Simulation summary

Q: What does r2SCAN+rVV10 give for a Bi2MoO6(110)/Cs2S(001) junction?
A: The work of separation is 1.09 J/m², the shortest distance across is 2.57 Å and the interface dipole is 2.11 eV.

Q: What does r2SCAN+rVV10 give for a ZrTe2(0001)/FePt(001) junction, fit 2?
A: The work of separation is 1.54 J/m², the shortest distance across is 2.58 Å and the contact potential is 0.437 eV.

Q: What does r2SCAN+rVV10 give for Fm-3m BaS(100) on P213 FeSi(100), fit 3?
A: The work of separation is 0.907 J/m², the shortest distance across is 2.41 Å and the interface dipole is -2.06 eV.

Task: estimate the r2SCAN+rVV10 result for a SrMg2Bi2(0001)/BiTaO4(010) junction.
Answer: work of separation 1.75 J/m², shortest distance across 1.94 Å and interface dipole 0.99 eV

Task: estimate the r2SCAN+rVV10 result for a Hf(0001)/YInO3(11-20) junction (remark: this method failed a lab check: work of separation).
Answer: work of separation 3.67 J/m²

Task: estimate the r2SCAN+rVV10 result for P-6m2 WN(10-10) on P21/m HfSe3(001) (remark: this method failed a lab check: work of separation).
Answer: work of separation 0.39 J/m²

Q: What does r2SCAN+rVV10 give for a cubic LaAlO3(110)/Nb2O5(100) junction?
A: The work of separation is 1.47 J/m², the shortest distance across is 1.88 Å and the interface dipole is -1.01 eV.

Task: estimate the r2SCAN+rVV10 result for a Zr3GeO8(001)/CaSb2O6(10-12) junction.
Answer: work of separation 1.68 J/m², shortest distance across 2.05 Å and interface dipole -0.505 eV

Q: What does r2SCAN+rVV10 give for a CaB2O4(001)/CaSe(100) junction, fit 2?
A: The work of separation is 0.575 J/m², the shortest distance across is 2.36 Å and the interface dipole is -0.336 eV.

Q: What does r2SCAN+rVV10 give for Pm-3m LuPd(111) on P63/mmc K3As(0001) (remark: this method failed a lab check: work of separation)?
A: The work of separation is 0.77 J/m².

Task: estimate the r2SCAN+rVV10 result for a ZnO(0001)A/MgAl2Se4(0001) junction.
Answer: work of separation 1.05 J/m², shortest distance across 1.77 Å and interface dipole 0.528 eV

Q: What does r2SCAN+rVV10 give for I4/mmm In(101) on P4/mbm Ta3B2(110)?
A: The work of separation is 3.08 J/m², the shortest distance across is 2.91 Å and the contact potential is -0.928 eV.

Task: estimate the r2SCAN+rVV10 result for a Ta2N(10-10)/K3OI(110) junction (remark: this method failed a lab check: work of separation).
Answer: work of separation 1.27 J/m²

Task: estimate the r2SCAN+rVV10 result for a Ru(0001) coating on PdCoO2(01−12) (delafossite structure).
Answer: work of separation 2.72 J/m², work of adhesion (at most twice the metal's surface energy) 2.72 J/m², contact angle 99 degrees and spacing 1.90 Å

Q: What does r2SCAN+rVV10 give for a BaF2(110)/InNbO4(110) junction?
A: The work of separation is 0.626 J/m², the shortest distance across is 2.09 Å and the interface dipole is -1.82 eV.

Task: estimate the r2SCAN+rVV10 result for a Gd3NbO7(010)/AlGaN2(100) [wurtzite (11-20)] junction.
Answer: work of separation 1.50 J/m², shortest distance across 1.73 Å and interface dipole 0.28 eV

Task: estimate the r2SCAN+rVV10 result for Pnma YF3(010) on F-43m BN(110).
Answer: work of separation 1.16 J/m², shortest distance across 1.54 Å and interface dipole -1.06 eV

Task: estimate the r2SCAN+rVV10 result for a Ta2C(0001)/MgS(100) junction (remark: this method failed a lab check: work of separation).
Answer: work of separation 1.62 J/m²

Task: estimate the r2SCAN+rVV10 result for a Cu6Sn5(110)/Ta4AlC3(0001) junction.
Answer: work of separation 3.43 J/m², shortest distance across 2.57 Å and contact potential -0.593 eV

Q: What does r2SCAN+rVV10 give for a Ti2InN(0001)/Al5C3N(0001) junction (remark: this method failed a lab check: work of separation)?
A: The work of separation is 2.09 J/m².

Task: estimate the r2SCAN+rVV10 result for a W(110) coating on Ti-terminated Ti2SC(0001) (211 MAX structure).
Answer: work of separation 4.93 J/m², work of adhesion (at most twice the metal's surface energy) 4.93 J/m², contact angle 75 degrees and spacing 2.39 Å

Task: estimate the r2SCAN+rVV10 result for R-3m Sr3V2O8(0001) on P4mm BaTiO3(100).
Answer: work of separation 1.20 J/m², shortest distance across 1.98 Å and interface dipole -2.58 eV

Task: estimate the r2SCAN+rVV10 result for a NbAu2(10-10)/ZrMo2(111) junction.
Answer: work of separation 5.52 J/m², shortest distance across 2.34 Å and contact potential -0.57 eV

Task: estimate the r2SCAN+rVV10 result for a Ti5Si4(100)/La2O2S(0001) junction (remark: this method failed a lab check: work of separation).
Answer: work of separation 1.88 J/m²